Q: What does r²SCAN give for CaMg2Cl6 (P-31m)?
A: The total magnetic moment is 0.00 μB/formula unit.

Q: What does r2SCAN+U give for KFeGeO4 (P321)?
A: The total magnetic moment is 0.00 μB/formula unit.

Q: What does GGA-PBEsol give for TlAgSe2 (P-31m)?
A: The total magnetic moment is 0.00 μB/formula unit.

Q: What does r2SCAN+rVV10 give for Tl4TiO4 (P42/n)?
A: The total magnetic moment is 0.00 μB/formula unit.

Q: What does HSE give for KSbCrO3 (Imm2) (remark: another spin order may be lower)?
A: The total magnetic moment is 3.50 μB/formula unit.

Q: What does r2SCAN+U give for Mn6O7F5 (P1)?
A: The total magnetic moment is 23.00 μB/formula unit.

Q: What does DFT-LDA give for Ag2CoAl3 (P4/mmm)?
A: The total magnetic moment is 0.32 μB/formula unit.

Task: estimate the r²SCAN result for TiNbVW (F-43m).
Answer: total magnetic moment 2.51 μB/formula unit

Task: estimate the GGA-PBEsol result for η-Ta2N3 (Pnma).
Answer: total magnetic moment 0.00 μB/formula unit

Q: What does HSEsol give for Tl24PbMg3Cl32 (Pm-3m)?
A: The total magnetic moment is 0.00 μB/formula unit.

Task: estimate the r2SCAN+U result for CuMg3O4 (Cmmm).
Answer: total magnetic moment 0.00 μB/formula unit

Q: What does r2SCAN+rVV10 give for BiSn2Te4 (R-3m)?
A: The total magnetic moment is 0.00 μB/formula unit.

Task: estimate the PBE+U result for Na11Ag3Fe2O9 (P3) (remark: another spin order may be lower).
Answer: total magnetic moment 10.0 μB/formula unit

Task: estimate the r2SCAN+D4 result for ZrO(TeO3) (P21/c).
Answer: total magnetic moment 0.00 μB/formula unit

Task: estimate the r²SCAN result for FeMnNi3 (Imm2) (remark: doubtful: it relaxed to a cell whose proportions differ from the given one's by over 8%; another spin order may be lower).
Answer: total magnetic moment 8.77 μB/formula unit

Task: estimate the r2SCAN+rVV10 result for GeNb2O7 (C2).
Answer: total magnetic moment 0.00 μB/formula unit